{"compound": "Ba0.35Ca0.65WO4", "space_group": "C2/c", "system": "random alloy", "method": "DFT-HSE06", "bandgap to the lowest conduction state at the zone-edge wave vector (0, 0, 1) [eV]": 6.01, "separation between the VBM and the conduction-band edge close to wave vector (0.4, 0.37, 1) [eV]": 6.08, "separation between the VBM and the conduction-band edge close to wave vector (0.3, 0.06, 1) [eV]": 6.16}
{"compound": "SrIr2As2", "space_group": "I4/mmm", "method": "DFT-r2SCAN", "volume-normalised absorption cross-section of a small spherical particle in water over 400–700 nm [μm²/μm³]": 16, "volume-normalised absorption cross-section of a small spherical particle in water over 700–1350 nm [μm²/μm³]": 8.5}
{"compound": "hexagonal La₆NiBi₂", "space_group": "P6̄2m", "method": "r2SCAN+rVV10", "Ni-site Vzz [×10²¹ V/m²]": 6.43, "asymmetry parameter of the electric field gradient at Ni": 0.16, "absolute value of eQV_zz/h at the nickel nucleus [MHz]": 25.2, "frequency of the uppermost Ni NQR line [MHz]": 12.7, "Bi-site Vzz [×10²¹ V/m²]": -4.43, "asymmetry parameter of the electric field gradient at Bi": 0.80}
{"compound": "tetragonal BaRh₂B₂", "space_group": "I4/mmm", "method": "DFT-r2SCAN", "r2SCAN electron-phonon resistivity at 300 K in the lowest-resistivity direction, including any SOC correction [μΩ cm]": 20.13}
{"compound": "TlAg2PtCl8", "space_group": "P-1", "method": "r2SCAN+rVV10", "closest Pt–Cl contact distance [angstrom]": 2.34, "closest Ag–Cl contact distance [angstrom]": 2.52, "closest Tl–Cl contact distance [angstrom]": 2.72}
{"compound": "HfZrO4", "space_group": "Pc", "system": "W on Hf's site next to a vacancy of Hf, an ordered alloy", "method": "PBE0", "remark": "W_Hf–v_Hf(-4) may not be converged; W_Hf–v_Hf can rearrange into a lower defect; a level of W_Hf–v_Hf may be missing", "ε(-3/-4) − Ev [eV]": 4.64}
{"compound": "monoclinic TaSb₄", "space_group": "C2/c", "method": "rMS-RPBEl", "V/N [Å^3/atom]": 27.9}
{"compound": "tetragonal Hf₂FeCoSb₂", "space_group": "P4̄m2", "method": "DFT-r2SCAN", "V/N [Å^3/atom]": 18.7}
{"compound": "Ca2ZrTiSi2O10", "space_group": "P-1", "system": "O vacancy, site 2i at 0.27 0.39 0.11", "method": "r2SCAN with HSE06 band edges", "remark": "further charges may be stable", "ε(+2/+1) − Ev [eV]": 3.79, "Ec − ε(+2/+1) [eV]": 1.23}
{"compound": "monoclinic Pr₃AsS₅Cl₂", "space_group": "Cc", "method": "DFT-r2SCAN", "modulus of rigidity (G) [GPa]": 24.3, "Young's modulus E [GPa]": 63.7, "Poisson coefficient": 0.31, "mass per unit volume [g/cm^3]": 4.46, "B [GPa]": 56.5, "universal anisotropy index A^U": 0.42}
{"compound": "hexagonal Zr₃Rh₂Au₃", "space_group": "P6̄2m", "method": "DFT-r2SCAN", "CIELAB lightness L*": 73, "color coordinate a*": 10, "CIE b*": -4, "CIELAB chroma": 11}
{"compound": "rhombohedral CsRb₂Au₃As₂", "space_group": "R3̄m", "method": "PET-OMAD-S+D3(BJ) (machine-learned potential)", "C44 [GPa]": 8.23, "Poisson's ratio (Hill)": 0.340, "longitudinal sound velocity vl (polycrystalline) [km/s]": 2.327, "vt (polycrystal) [km/s]": 1.145, "elastic Debye temperature θD [K]": 127.2}
{"compound": "Au5Zn", "space_group": "Cmmm", "method": "DFT-r2SCAN", "mean atoms-in-molecules (AIM) basin volume for Au [Å³]": 18.1, "mean atoms-in-molecules (AIM) basin volume for Zn [Å³]": 11.4}
{"compound": "scheelite-type sodium bismuth double tungstate", "space_group": "I4̄", "method": "DFT-r2SCAN", "V/N [Å^3/atom]": 13.2}
{"compound": "Ta2WRu", "space_group": "Fm-3m", "method": "DFT-r2SCAN", "interband ε2 at 0.5 eV": 19, "interband ε2 at 0.75 eV": 47, "interband ε2 at 1 eV": 38, "interband ε2 at 1.25 eV": 40, "interband ε2 at 1.5 eV": 46, "interband ε2 at 2 eV": 57}
{"compound": "cuprite cuprous oxide (110) deposited on cubic rubidium hydride (110)", "method": "r2SCAN+rVV10", "work of separation [J/m2]": 1.87, "minimum distance across the interface d_min [angstrom]": 1.50, "interface dipole barrier [eV]": 2.38}
{"compound": "monoclinic Sc₃Au₂Al₄", "space_group": "C2/m", "method": "DFT-r2SCAN", "elastic tensor component C44 [GPa]": 64.1, "elastic tensor component C55 [GPa]": 44.4, "elastic tensor component C66 [GPa]": 63.0, "elastic tensor component C15 [GPa]": -32.2, "elastic tensor component C25 [GPa]": -4.6, "elastic tensor component C35 [GPa]": -31.1}
{"compound": "hexagonal titanium(0001) deposited on hexagonal magnesium telluride (101̄0), fit 2", "method": "r2SCAN+rVV10", "minimum distance across the interface d_min [angstrom]": 2.85, "interface dipole barrier [eV]": 0.745}
{"compound": "cubic MgNiIrAl", "space_group": "F4̄3m", "method": "DFT-r2SCAN", "average Bader charge of Mg [e]": 1.61, "average Bader charge of Ni [e]": -0.73, "average Bader charge of Ir [e]": -2.86, "average Bader charge of Al [e]": 1.98}
{"compound": "Ta4WGeB2", "space_group": "I4/mcm", "method": "DFT-r2SCAN", "CIELAB lightness L*": 76, "color coordinate a*": 1, "CIE b*": 1, "CIELAB chroma": 2}
{"compound": "α-aluminum(III) oxide", "space_group": "R3̄c", "system": "Ga_Al–Zn_Al center", "method": "DFT-HSE06", "remark": "some electrons of Ga_Al–Zn_Al(-3) may be the host's own", "ε(-1/-3) − Ev [eV]": 7.86, "Ec − ε(-1/-3) [eV]": 0.25}
{"compound": "orthorhombic BaLaNO", "space_group": "Pca2₁", "system": "(100) surface, d_slab = 7.4 Å", "method": "r2SCAN+D3(BJ)", "surface energy [J/m2]": 0.76}
{"compound": "orthorhombic Pd₃Cu₅", "space_group": "Cmmm", "method": "MEAM (force field)", "remark": "without LO-TO splitting", "highest optical phonon frequency at Γ [cm-1]": 208}
{"compound": "Ba2RhPtN", "space_group": "P4/mmm", "method": "r2SCAN+rVV10", "free-carrier plasma frequency [eV]": 0.48, "square root of the mean-square Fermi velocity [×10⁵ m/s]": 3.01, "product of electrical resistivity ρ and carrier mean free path λ [×10⁻¹⁶ Ω m²]": 790, "lowest free-carrier plasma energy [eV]": 0.28, "plasma frequency along the direction where it is highest [eV]": 0.72, "resistivity–mean free path product along the best axis [×10⁻¹⁶ Ω m²]": 332}